Task: estimate the DFT-PBEsol result for tetragonal ordered In0.25Sc0.25Al0.5N (space group I-4).
Answer: G_Hill 70.73 GPa, Hill Young's modulus EH 186.2 GPa, elastic stiffness constant C11 232.1 GPa, elastic stiffness constant C12 140.2 GPa and elastic stiffness constant C13 143.8 GPa

Task: estimate the SevenNet-l3i5 (machine-learned potential) result for Na2CuO2 (space group I4/mmm).
Answer: G_Hill 22.65 GPa, Hill Young's modulus EH 57.79 GPa, elastic stiffness constant C11 61.77 GPa, elastic stiffness constant C12 24.73 GPa, elastic stiffness constant C13 23.24 GPa and elastic stiffness constant C33 144.5 GPa

Experiment gives CuInTe2 (chalcopyrite, I-42d) at ambient pressure a Young's modulus of 64 GPa (ultrasound).
Task: estimate the DFT-PBEsol result for CuInTe2 (space group I-42d) (at 1.5 GPa).
Answer: G_Hill 20.74 GPa, Hill Young's modulus EH 55.62 GPa, elastic stiffness constant C11 75.46 GPa, elastic stiffness constant C12 50.41 GPa, elastic stiffness constant C13 49.49 GPa and elastic stiffness constant C33 74.47 GPa

Q: What does PET-OMAD-S (machine-learned potential) give for RbAg3Cl4 (space group Pm-3m)?
A: The G_Hill is 10.12 GPa, the Hill Young's modulus EH is 27.73 GPa, the highest Γ-point phonon frequency of the simulation cell is 282.8 cm⁻¹, the ν (Hill average) is 0.370, the longitudinal sound speed in the polycrystalline material is 3.171 km/s and the polycrystalline shear wave velocity is 1.442 km/s.

Q: What does SevenNet-l3i5 (machine-learned potential) give for monoclinic ordered In0.4Ga0.4Al0.2As0.6P0.4 (space group Cm)?
A: The G_Hill is 32.11 GPa, the Hill Young's modulus EH is 81.50 GPa, the highest Γ-point phonon frequency of the simulation cell is 385.6 cm⁻¹ and the mixing energy relative to In2Ga2AlP5 and In2Ga2AlAs5 in the Cm structure is 0.776 meV/atom.

As measured, KI (Fm-3m) has a shear modulus of 5.97 GPa (rock salt, single crystal, 295 K, Hill average of single-crystal constants, ultrasonic pulse), a Young's modulus of 14 GPa, a C11 of 26.7 GPa (single crystal, 293 K, ultrasonic), a C12 of 4.5 GPa (295 K) and a C44 of 3.73 GPa (NaCl type, single crystal, 298 K).
Q: What does DFT (LDA) give for NaCl-type KI?
A: The G_Hill is 7.38 GPa, the Hill Young's modulus EH is 19.23 GPa, the elastic stiffness constant C11 is 40.85 GPa, the elastic stiffness constant C12 is 3.85 GPa and the elastic stiffness constant C44 is 3.55 GPa.

As measured, AlAs (F-43m) has a shear modulus of 44 GPa, a Young's modulus of 116 GPa, a C11 of 119.3 GPa (zinc blende, 300 K), a C12 of 57 GPa (zincblende, 298 K), a C44 of 57.2 GPa (zinc blende, 300 K) and a Poisson's ratio of 0.26 (zincblende).
Task: estimate the DFT-PBEsol result for AlAs.
Answer: G_Hill 39.49 GPa, Hill Young's modulus EH 100.2 GPa, elastic stiffness constant C11 108.0 GPa, elastic stiffness constant C12 54.64 GPa, elastic stiffness constant C44 51.35 GPa and ν (Hill average) 0.269

Q: What does optB88-vdW give for orthorhombic ordered Ga0.5Al0.5P0.5Sb0.5 (space group Pmm2)?
A: The G_Hill is 37.28 GPa, the Hill Young's modulus EH is 92.52 GPa, the ν (Hill average) is 0.241, the Vickers hardness (empirical model) is 5.629 GPa and the longitudinal sound speed in the polycrystalline material is 5.167 km/s.

Q: What does SevenNet-0 (machine-learned potential) give for trigonal Ag2PtNi (space group P3m1)?
A: The G_Hill is 35.20 GPa, the Hill Young's modulus EH is 97.65 GPa, the elastic stiffness constant C11 is 237.1 GPa, the elastic stiffness constant C12 is 159.1 GPa, the elastic stiffness constant C13 is 90.29 GPa and the elastic stiffness constant C33 is 181.3 GPa.

Task: estimate the PET-OMAD-S (machine-learned potential) result for tetragonal Ga2AlAs3 (space group I-4m2).
Answer: G_Hill 36.69 GPa, Hill Young's modulus EH 92.57 GPa, ν (Hill average) 0.262, Vickers hardness (empirical model) 5.541 GPa, longitudinal sound speed in the polycrystalline material 4.891 km/s and polycrystalline shear wave velocity 2.780 km/s

Task: estimate the PET-OMAD-S (machine-learned potential) result for cubic Nb6SnSb (space group Pm-3).
Answer: G_Hill 68.09 GPa, Hill Young's modulus EH 178.8 GPa, highest Γ-point phonon frequency of the simulation cell 217.0 cm⁻¹, ν (Hill average) 0.313, longitudinal sound speed in the polycrystalline material 5.227 km/s and polycrystalline shear wave velocity 2.726 km/s

Q: What does DFT-PBEsol give for RbYS2 (space group R-3m)?
A: The G_Hill is 28.84 GPa, the Hill Young's modulus EH is 71.70 GPa, the elastic stiffness constant C11 is 90.32 GPa, the elastic stiffness constant C12 is 24.92 GPa and the elastic stiffness constant C13 is 26.19 GPa.

Task: estimate the DFT-PBEsol result for Pt2TeS (space group Fmmm).
Answer: G_Hill 17.42 GPa, Hill Young's modulus EH 49.42 GPa, highest Γ-point phonon frequency of the simulation cell 338.9 cm⁻¹, ν (Hill average) 0.419, longitudinal sound speed in the polycrystalline material 3.459 km/s and polycrystalline shear wave velocity 1.293 km/s

Measurements on BeO (P63mc) find a Young's modulus of 345 GPa. Measurements on BeO (bromellite, P63mc) find a shear modulus of 161.8 GPa (ultrasonic).
Task: estimate the DFT-PBEsol result for β-BeO.
Answer: G_Hill 128.0 GPa, Hill Young's modulus EH 318.1 GPa, elastic stiffness constant C11 329.2 GPa, elastic stiffness constant C12 138.8 GPa and elastic stiffness constant C13 117.4 GPa

Q: What does MACE-MPA-0 (machine-learned potential) give for trigonal ordered In1.5Al1.5N2P (space group P3m1)?
A: The G_Hill is 45.92 GPa, the Hill Young's modulus EH is 120.8 GPa, the elastic stiffness constant C11 is 153.2 GPa, the elastic stiffness constant C12 is 68.89 GPa, the elastic stiffness constant C13 is 81.94 GPa and the elastic stiffness constant C33 is 234.1 GPa.

Measurements on VB2 (P6/mmm) find a Young's modulus of 510 GPa.
Task: estimate the PET-OMat-S (machine-learned potential) result for AlB2-type VB2.
Answer: G_Hill 232.6 GPa, Hill Young's modulus EH 544.4 GPa, elastic stiffness constant C11 659.3 GPa, elastic stiffness constant C12 117.4 GPa, elastic stiffness constant C13 117.3 GPa and elastic stiffness constant C33 479.0 GPa

In experiments on CdS (P63mc), the Young's modulus is 45 GPa, the Poisson's ratio is 0.38 and the longitudinal speed of sound is 4.25 km/s (single crystal, low temperature, resonant Brillouin scattering). In experiments on CdS (hexagonal, P63mc), the shear modulus is 15 GPa (293 K, polycrystal average from single-crystal data).
Q: What does DFT-PBEsol give for hexagonal CdS (space group P6_3/mmc)?
A: The G_Hill is 15.97 GPa, the Hill Young's modulus EH is 45.02 GPa, the total energy per atom referenced to the wurtzite (B4) structure is 129.7 meV/atom, the ν (Hill average) is 0.409 and the longitudinal sound speed in the polycrystalline material is 4.174 km/s.

Experiment gives C (Fd-3m) a shear modulus of 536 GPa (diamond, isotropic-solid value), a Young's modulus of 1200 GPa (diamond, natural diamond), a C11 of 1076 GPa (diamond, 300 K), a C12 of 125 GPa (cubic, single crystal) and a C44 of 576 GPa (diamond, single crystal, 298 K, adiabatic).
Task: estimate the DFT-PBE result for C (space group Fd-3m).
Answer: G_Hill 520.0 GPa, Hill Young's modulus EH 1114 GPa, elastic stiffness constant C11 1051 GPa, elastic stiffness constant C12 124.0 GPa and elastic stiffness constant C44 561.3 GPa

Task: estimate the DFT-PBEsol result for delafossite CuInO2 (at a pressure of 1.5 GPa).
Answer: G_Hill 36.66 GPa, Hill Young's modulus EH 101.3 GPa, elastic stiffness constant C11 186.3 GPa, elastic stiffness constant C12 83.31 GPa and elastic stiffness constant C13 116.9 GPa

Q: What does DFT-PBEsol give for cubic Cs2LiBiCl6 (space group Fm-3m)?
A: The G_Hill is 11.50 GPa, the Hill Young's modulus EH is 29.46 GPa, the elastic stiffness constant C11 is 37.14 GPa, the elastic stiffness constant C12 is 15.12 GPa and the elastic stiffness constant C44 is 11.83 GPa.

Task: estimate the DFT-r2SCAN result for tetragonal YTiGa (space group P4/nmm).
Answer: G_Hill 43.49 GPa, Hill Young's modulus EH 110.0 GPa, elastic stiffness constant C11 122.1 GPa, elastic stiffness constant C12 72.77 GPa, elastic stiffness constant C13 46.22 GPa and elastic stiffness constant C33 128.6 GPa

Experimentally, BN (cubic, F-43m) has a shear modulus of 405 GPa (polycrystal, 298 K, binderless sintered, grain size 2-12 um). Experimentally, BN (h-BN, P63/mmc) has a Young's modulus of 84 GPa (ceramic, 298 K).
Q: What does PET-OMAD-S (machine-learned potential) give for wurtzite BN?
A: The G_Hill is 359.8 GPa, the Hill Young's modulus EH is 812.8 GPa, the elastic stiffness constant C11 is 879.1 GPa, the elastic stiffness constant C12 is 162.4 GPa, the elastic stiffness constant C13 is 50.68 GPa and the elastic stiffness constant C33 is 1007 GPa.

Q: What does PET-OMAD-S (machine-learned potential) give for trigonal Al2BSb3 (space group P3m1)?
A: The G_Hill is 30.09 GPa, the Hill Young's modulus EH is 77.35 GPa, the elastic stiffness constant C11 is 98.20 GPa, the elastic stiffness constant C12 is 34.92 GPa, the elastic stiffness constant C13 is 36.92 GPa and the elastic stiffness constant C33 is 131.5 GPa.

Task: estimate the PET-OMAD-S (machine-learned potential) result for BaCu2Se2 (space group I4/mmm).
Answer: G_Hill 23.74 GPa, Hill Young's modulus EH 62.88 GPa, elastic stiffness constant C11 107.0 GPa, elastic stiffness constant C12 25.45 GPa, elastic stiffness constant C13 45.14 GPa and elastic stiffness constant C33 91.42 GPa